Calculated properties

We ran PBEsol+DMFT on tetragonal Ta2Cr (001) (I4/mmm) (14.5-Å-thick slab) and found that its Sommerfeld parameter γ is 7.101 mJ/(mol K²).

When monoclinic Ag2Br2Cl (C2/m) is calculated with r²SCAN+rVV10, the energy above the ground-state hull is 8 meV per atom, the cohesive energy is 2.58 eV atom⁻¹, the N(EF) is 0.35 per eV per atom, the Sommerfeld parameter γ from the bare DOS at EF is 4.15 mJ/(mol K²) and the ρ_calc is 5.46 g/cm³.

When trigonal Nb2TiSiC4 (P3m1) (under uniaxial strain of +0.8% in the [11-20] direction) is calculated with PBEsol+DMFT, the Sommerfeld parameter γ is 10.472 mJ/(mol K²).

When monoclinic NbTe2 (C2/m) is calculated with PBEsol+DMFT, the Sommerfeld parameter γ is 3.171 mJ/(mol K²). As measured, it has a Sommerfeld coefficient of 3 mJ/(mol K²).

When Sc8Fe2Pd (C2/m) is calculated with DFT (r2SCAN), the energy above the ground-state hull is 156 meV per atom, the cohesive energy is 4.22 eV atom⁻¹, the N(EF) is 0.68 per eV per atom, the Sommerfeld parameter γ from the bare DOS at EF is 17.7 mJ/(mol K²) and the ρ_calc is 4.18 g/cm³.

We ran PBEsol+DMFT on tetragonal YRu2In2C (P4/mmm) and found that its Sommerfeld parameter γ is 11.016 mJ/(mol K²).

When Ag12ZnSn3 (P4/mmm) is calculated with DFT (r2SCAN), the energy above the ground-state hull is 42 meV per atom, the cohesive energy is 2.82 eV atom⁻¹, the N(EF) is 0.30 per eV per atom, the Sommerfeld parameter γ from the bare DOS at EF is 11.4 mJ/(mol K²), the ρ_calc is 9.75 g/cm³ and the formation enthalpy with spin-orbit coupling is 0.037 eV atom⁻¹.

When Pb2O3 (P21/c) is calculated with DFT (r2SCAN), the constant-volume heat capacity (Cv, 50 K) is 33.0 J/(mol K), the constant-volume heat capacity (Cv, 100 K) is 60.0 J/(mol K), the constant-volume heat capacity (Cv, 200 K) is 92.5 J/(mol K), the constant-volume heat capacity (Cv, 298 K) is 107.0 J/(mol K), the constant-volume heat capacity (Cv, 600 K) is 119.5 J/(mol K) and the constant-volume heat capacity (Cv, 1000 K) is 123.0 J/(mol K). When Pb2O3 (P21/c) is measured, the heat capacity is 107.7 J/(mol K) (298.15 K).

We ran DFT (r2SCAN) on rhombohedral Pd3PtCu3 (R-3) and found that its energy above the ground-state hull is 31 meV per atom, its cohesive energy is 4.33 eV atom⁻¹, its N(EF) is 0.83 per eV per atom, its Sommerfeld parameter γ from the bare DOS at EF is 13.72 mJ/(mol K²), its ρ_calc is 12.3 g/cm³ and its formation enthalpy with spin-orbit coupling is -0.094 eV atom⁻¹.

We ran DFT (r2SCAN) on trigonal CaAlOsO6 (P-31c) and found that its energy above the ground-state hull is 28 meV per atom, its cohesive energy is 5.62 eV atom⁻¹, its N(EF) is 0.11 per eV per atom, its Sommerfeld parameter γ from the bare DOS at EF is 2.34 mJ/(mol K²), its ρ_calc is 5.41 g/cm³ and its formation enthalpy with spin-orbit coupling is -2.193 eV atom⁻¹.

When monoclinic ScPt2Al2 (P21/m) is calculated with DFT (r2SCAN), the energy above the ground-state hull is 82 meV per atom, the cohesive energy is 5.63 eV atom⁻¹, the N(EF) is 0.28 per eV per atom, the Sommerfeld parameter γ from the bare DOS at EF is 3.35 mJ/(mol K²), the ρ_calc is 9.41 g/cm³ and the formation enthalpy with spin-orbit coupling is -1.100 eV atom⁻¹.

We ran DFT (r2SCAN) on orthorhombic WRh2Pt (Ama2) and found that its energy above the ground-state hull is 20 meV per atom, its cohesive energy is 6.40 eV atom⁻¹, its N(EF) is 0.66 per eV per atom, its Sommerfeld parameter γ from the bare DOS at EF is 6.24 mJ/(mol K²), its ρ_calc is 16.81 g/cm³ and its formation enthalpy with spin-orbit coupling is -0.263 eV atom⁻¹.

We ran PBEsol+DMFT on NbGa2O4 (Imma) and found that its Sommerfeld parameter γ is 47.964 mJ/(mol K²).

We ran DFT (r2SCAN) on La6Ga5Al (Immm) and found that its energy above the ground-state hull is 74 meV per atom, its cohesive energy is 4.03 eV atom⁻¹, its N(EF) is 0.40 per eV per atom, its Sommerfeld parameter γ from the bare DOS at EF is 11.3 mJ/(mol K²) and its ρ_calc is 6.19 g/cm³.

When rhombohedral Zr3Fe8Si (R3m) is calculated with DFT (r2SCAN), the energy above the ground-state hull is 122 meV per atom, the cohesive energy is 5.08 eV atom⁻¹, the N(EF) is 0.40 per eV per atom, the Sommerfeld parameter γ from the bare DOS at EF is 11.3 mJ/(mol K²) and the ρ_calc is 7.29 g/cm³.

We ran DFT (r2SCAN) on TiZn2 (Fd-3m) and found that its energy above the ground-state hull is 0.0 meV per atom, its cohesive energy is 2.83 eV atom⁻¹, its N(EF) is 0.41 per eV per atom, its Sommerfeld parameter γ from the bare DOS at EF is 2.91 mJ/(mol K²) and its ρ_calc is 6.69 g/cm³.

We ran r²SCAN+rVV10 on monoclinic Ta5S8 (C2/m) and found that its energy above the ground-state hull is 35 meV per atom, its cohesive energy is 6.32 eV atom⁻¹, its N(EF) is 0.19 per eV per atom, its Sommerfeld parameter γ from the bare DOS at EF is 5.9 mJ/(mol K²), its ρ_calc is 8.26 g/cm³ and its formation enthalpy with spin-orbit coupling is -1.219 eV atom⁻¹.

We ran DFT (r2SCAN) on cubic Cu3FeSe4 (P-43m) and found that its energy above the ground-state hull is 3 meV per atom, its cohesive energy is 3.60 eV atom⁻¹, its N(EF) is 0.38 per eV per atom, its Sommerfeld parameter γ from the bare DOS at EF is 7.20 mJ/(mol K²) and its ρ_calc is 5.53 g/cm³.

When tetragonal BaRu2SnO6 (P4/mmm) is calculated with PBEsol+DMFT, the Sommerfeld parameter γ is 68.16 mJ/(mol K²).

When tetragonal Hf2SiGeO8 (I-4m2) is calculated with DFT (r2SCAN), the mean coefficient of linear thermal expansion at T = 300 K is 2.824 ×10⁻⁶ K⁻¹, the Grüneisen constant γ at 300 K is 0.758, the Cp(300 K) is 208.6 J/(mol K) and the S(298.15 K) is 196.7 J/(mol K).

When tetragonal LaCoP (I41md) (+1.6% equibiaxial strain in (001), other strain components zero) is calculated with PBEsol+DMFT, the Sommerfeld parameter γ is 12.714 mJ/(mol K²).

We ran DFT (r2SCAN) on tetragonal Eu2PdH6 (I4/mmm) and found that its energy above the ground-state hull is 0.0 meV per atom, its cohesive energy is 3.10 eV atom⁻¹, its N(EF) is 0.53 per eV per atom, its Sommerfeld parameter γ from the bare DOS at EF is 11.25 mJ/(mol K²) and its ρ_calc is 7.12 g/cm³.

We ran r²SCAN+rVV10 on cubic ThBi (Pm-3m) and found that its energy above the ground-state hull is 77 meV per atom, its cohesive energy is 5.13 eV atom⁻¹, its N(EF) is 0.55 per eV per atom, its Sommerfeld parameter γ from the bare DOS at EF is 2.60 mJ/(mol K²), its ρ_calc is 12.04 g/cm³ and its formation enthalpy with spin-orbit coupling is -0.665 eV atom⁻¹.

When cubic TiCo4Pt (F-43m) is calculated with PBEsol+DMFT, the Sommerfeld parameter γ is 73.74 mJ/(mol K²).